Computed values

With r2SCAN+rVV10, we obtain for SrCs₂Br₂Cl₂ (I4/mmm, tetragonal) a 5p-projected electron count per Cs site in the occupied bands of 6.0, a centroid of the occupied Cs 5p PDOS (E_VBM = 0) of -6.39 eV, a 4p-projected electron count per Br site in the occupied bands of 5.8, a centroid of the occupied Br 4p PDOS (E_VBM = 0) of -0.29 eV, a 3p-projected electron count per Cl site in the occupied bands of 5.8 and a centroid of the occupied Cl 3p PDOS (E_VBM = 0) of -1.58 eV.
Calculations on C₁₃H₁₈N₂O₂S (P1̄, triclinic) with r2SCAN+rVV10 yield a 2p-projected electron count per C site in the occupied bands of 2.9, a centroid of the occupied C 2p PDOS (E_VBM = 0) of -4.56 eV, a 1s-projected electron count per H site in the occupied bands of 0.7, a centroid of the occupied H 1s PDOS (E_VBM = 0) of -5.13 eV, a 2p-projected electron count per O site in the occupied bands of 4.8 and a centroid of the occupied O 2p PDOS (E_VBM = 0) of -3.63 eV.
Calculations on SrMnSeO6 (P312) with r2SCAN+U yield a 3d-projected electron count per Mn site in the occupied bands of 4.8, a centroid of the occupied Mn 3d PDOS (E_VBM = 0) of -3.38 eV, a 4p-projected electron count per Se site in the occupied bands of 1.4, a centroid of the occupied Se 4p PDOS (E_VBM = 0) of -6.13 eV, a 2p-projected electron count per O site in the occupied bands of 4.9 and a centroid of the occupied O 2p PDOS (E_VBM = 0) of -2.41 eV.
With r2SCAN meta-GGA, we obtain for Ni₅SiBi (P4/mmm, tetragonal) a 3d-projected electron count per Ni site in the occupied bands of 8.9, an occupied Ni 3d band centre relative to E_F of -2.03 eV, a 3p-projected electron count per Si site in the occupied bands of 3.2, an occupied Si 3p band centre relative to E_F of -4.47 eV, a 6s-projected electron count per Bi site in the occupied bands of 1.7 and an occupied Bi 6s band centre relative to E_F of -12.43 eV.